DFT results

Cd2SeTe (I-42d) by PBEsol => conventional cell volume 497.5 Å³, number of formula units Z 4
cubic TiAl₃ by PET-OMat-S (machine-learned potential) => unit-cell volume (Z = 1) 63.00 Å³
Zr5Se8 (R-3m) by vdW-DF3-opt2 => volume of the unit cell (hexagonal axes) 909.7 Å³, number of atoms in the cell 39, volume per atom 23.33 Å³
IrTeI (P42/mmc) by r2SCAN+rVV10 => unit cell volume (12 atoms) 343.9 Å³, volume per atom 28.66 Å³
rhombohedral Pb₂CGe (R3m) by PBE => unit cell volume (hexagonal axes, Z = 6) 636.9 Å³
SiSn (P3m1) by GFN1-xTB (tight binding) => unit cell volume 218.7 Å³, number of atoms in the cell 8
monoclinic GaB₃N₄ (Pm) by GFN1-xTB (tight binding) => volume of the conventional unit cell 65.77 Å³, number of atoms in the cell 8
orthorhombic In₄Sb₂O₉ (Pbam) by r2SCAN => unit-cell volume 459.3 Å³, number of atoms in the cell 30
Mg3Pt2In (P4/mmm) by MACE-MPA-0 (machine-learned potential) => unit cell volume 109.3 Å³, number of atoms in the cell 6, volume per atom 18.22 Å³
tetragonal Zn₂GeO₄ (I4̄2m) by r2SCAN+D3(BJ)-ATM => volume of the unit cell (Z = 2) 181.6 Å³, volume per atom 12.97 Å³
NaMgAlF6 (Imma) by r2SCAN => cell volume V (36 atoms) 489.2 Å³, volume per atom 13.59 Å³
monoclinic SrZrP₂O₈ (C2/m) by TM => volume of the conventional unit cell (Z = 2) 330.1 Å³, volume per atom 13.75 Å³
hexagonal ZrCuAg (P6̄m2) by r2SCAN => unit-cell volume 50.64 Å³, number of atoms in the cell 3
rutile TiO2 (P42/mnm) by Buckingham (force field) => volume of the unit cell 60.73 Å³, number of atoms in the cell 6, volume per atom 10.12 Å³
tetragonal CuAl₈ (I4/mmm) by HSE06 => conventional cell volume (18 atoms) 283.4 Å³
tetragonal PbCuAsF (P4/nmm) by HSE06 => unit cell volume (Z = 2) 144.9 Å³
monoclinic YNiHfN₃ (C2/m) by r2SCAN => cell volume V (24 atoms) 295.9 Å³
Mn3ZnO4 (P-43m) by HSE06 (remark: not the ground state) => unit cell volume 105.4 Å³, number of atoms in the cell 8
tetragonal CuFePt₃Ni₃ (P4̄m2) by PBE => conventional cell volume 104.6 Å³, number of atoms in the cell 8
rhombohedral Cd₂Zn₅Te₇ (R3m) by PET-OMAD-S (machine-learned potential) => volume of the unit cell (hexagonal axes, 42 atoms) 1248 Å³
monoclinic La₃Re₂O₁₀ (C2/m) by PBE => unit cell volume 409.8 Å³, number of atoms in the cell 30
monoclinic CsKCd₂AsP (C2/m) by r2SCAN+D3(BJ)-ATM => conventional cell volume (24 atoms) 736.4 Å³
Nb2ON2F (I4/mmm) by r2SCAN => conventional cell volume (12 atoms) 142.4 Å³
tetragonal BaLa₄Mg₅ (P4/mmm) by r2SCAN => conventional cell volume (Z = 1) 333.6 Å³
tetragonal W₂Mo (I4/mmm) by SevenNet-0 (machine-learned potential) => conventional cell volume (6 atoms) 96.73 Å³
antiperovskite Yb₃SnO by r2SCAN => conventional cell volume (5 atoms) 107.8 Å³
rhombohedral Cs₂Al₂U₃O₁₃ (R3̄m) by r2SCAN+U => unit-cell volume (hexagonal axes, Z = 3) 1042 Å³
monoclinic CaLa₂GeO₆ (P2₁/c) by r2SCAN => conventional cell volume (20 atoms) 263.4 Å³
monoclinic MgSn₂Te₄ (C2/m) by r2SCAN+rVV10 => unit cell volume (Z = 2) 433.3 Å³, volume per atom 30.95 Å³
rhombohedral In₃AlAsSb₃ (R3m) by HSE06 => cell volume (hexagonal axes, 24 atoms) 766.1 Å³
orthorhombic Ni₃MoO₄(TeO₃)₂ (P2₁2₁2₁) by r2SCAN+U => unit cell volume (64 atoms) 892.8 Å³
rhombohedral RbK₂YI₆ (R3̄) by r2SCAN => unit cell volume (hexagonal axes, Z = 3) 1499 Å³